Computed values

| compound | space group | system | method | remark | result |
|---|---|---|---|---|---|
| double perovskite TaNdSr2O6 | - | free holes | HSE | The holes are so heavy that they may hop rather than move in bands, which the calculation assumes | Seebeck coefficient (1e+18 cm⁻³ doping, 900 K) 877 μV K⁻¹; Seebeck coefficient (1e+19 cm⁻³ doping, 900 K) 678 μV K⁻¹; Seebeck coefficient (1e+20 cm⁻³ doping, 900 K) 480 μV K⁻¹; Seebeck coefficient (1e+21 cm⁻³ doping, 900 K) 282 μV K⁻¹ |
| ScBiS3 | No. 11 | conduction electrons | r2SCAN with spin–orbit coupling | The undoped crystal's own electrons and holes change the coefficient by 10 μV/K or more up to 10¹⁸ per cm³ at 900 K, and the second set's often at heavier doping and lower temperature too. Those values hang on the gap, and on giving electrons and holes the same relaxation time. r2SCAN usually makes a gap too narrow. HSE06 gives these bands a gap of 1.39 eV | Seebeck coefficient (1e+18 cm⁻³ doping, 900 K) -566 μV K⁻¹; Seebeck coefficient (1e+19 cm⁻³ doping, 900 K) -449 μV K⁻¹; Seebeck coefficient (1e+20 cm⁻³ doping, 900 K) -252 μV K⁻¹; Seebeck coefficient (1e+21 cm⁻³ doping, 900 K) -59 μV K⁻¹ |
| CaSr3F8 | No. 139 | conduction electrons | r2SCAN with spin–orbit coupling | - | Seebeck coefficient (1e+18 cm⁻³ doping, 900 K) -559 μV K⁻¹; Seebeck coefficient (1e+19 cm⁻³ doping, 900 K) -362 μV K⁻¹; Seebeck coefficient (1e+20 cm⁻³ doping, 900 K) -176 μV K⁻¹ |
| Al2CO | R-3m | electrons | HSE06 with spin–orbit coupling | - | Seebeck coefficient (1e+18 cm⁻³ doping, 900 K) -491 μV K⁻¹; Seebeck coefficient (1e+19 cm⁻³ doping, 900 K) -296 μV K⁻¹; Seebeck coefficient (1e+20 cm⁻³ doping, 900 K) -123 μV K⁻¹ |
| Sr2SeO4F2 | No. 15 | conduction electrons | HSE06 with spin–orbit coupling | - | Seebeck coefficient (1e+18 cm⁻³ doping, 900 K) -570 μV K⁻¹; Seebeck coefficient (1e+19 cm⁻³ doping, 900 K) -373 μV K⁻¹; Seebeck coefficient (1e+20 cm⁻³ doping, 900 K) -187 μV K⁻¹; Seebeck coefficient (1e+21 cm⁻³ doping, 900 K) -50 μV K⁻¹ |
| KPO2F2 | No. 62 | free holes | r2SCAN with spin–orbit coupling | The holes are so heavy that they may hop rather than move in bands, which the calculation assumes | Seebeck coefficient (1e+18 cm⁻³ doping, 900 K) 826 μV K⁻¹; Seebeck coefficient (1e+19 cm⁻³ doping, 900 K) 628 μV K⁻¹; Seebeck coefficient (1e+20 cm⁻³ doping, 900 K) 429 μV K⁻¹; Seebeck coefficient (1e+21 cm⁻³ doping, 900 K) 228 μV K⁻¹ |
| InNaK2As2 | No. 72 | free holes | HSE06 with spin–orbit coupling | - | Seebeck coefficient (1e+18 cm⁻³ doping, 900 K) 697 μV K⁻¹; Seebeck coefficient (1e+19 cm⁻³ doping, 900 K) 501 μV K⁻¹; Seebeck coefficient (1e+20 cm⁻³ doping, 900 K) 305 μV K⁻¹; Seebeck coefficient (1e+21 cm⁻³ doping, 900 K) 129 μV K⁻¹ |